Simulation summary

When YSe2 in C2/m (temperature: 300) is calculated with Boltzmann equation in PET-MAD, on a structure that the potential relaxed and DFT didn't, the share of the lattice thermal conductivity that is tunnelling between modes at 300 K by the Boltzmann equation in a learned potential is 3.37 %, the share of the heat-carrying phonons' scattering that is by four-phonon collisions at 300 K by the Boltzmann equation in a learned potential is 5.3 %, the free path beyond which half of the heat is carried at 300 K by the Boltzmann equation in a learned potential is 16.7 nm, the lattice thermal conductivity along a at 300 K by the Boltzmann equation in a learned potential is 4.14 W/(m K), the lattice thermal conductivity along b at 300 K by the Boltzmann equation in a learned potential is 3.07 W/(m K) and the lattice thermal conductivity along c at 300 K by the Boltzmann equation in a learned potential is 3.64 W/(m K).
We ran PBEsol on the (001) face of ScPtGe in Pnma (d_slab = 3.7 Å) and found that its density of states within about 0.2 eV of the Fermi level is 0.642 states/eV per atom.
When cubic KCl (100)/rhombohedral Al2O3 (01-12) is calculated with r2SCAN+rVV10 with HSE06 band edges, the valence offset (film less substrate) is -0.472 eV and the conduction offset (film less substrate) is -2.07 eV.
We ran r2SCAN+rVV10 on C13H11ClO4 in P-1 and found that its energy above hull is 222 meV/atom, its cohesive energy is 5.08 eV/atom and its density is 1.58 g/cm³.
We ran PBEsol on MnSbO2I in P21/m (on the lattice of CdSbO2I) and found that its largest spin moment on one atom is 4.274 μB.
We ran LAK on AlGa3N2Sb2 in P3m1 (remark: doubtful: it includes the strain energy of another functional's geometry) and found that its formation energy is -0.04 eV/atom.
We ran PBEsol on EuY2O4I in P4/mmm and found that its magnetic moment is 0.75 μB/atom.
We ran r²SCAN on BaBiO(AsO4) in P-1 (600 K) and found that its frequency below which heat is carried (50%) is 36 cm-1 and its frequency below which heat is carried (90%) is 374 cm-1.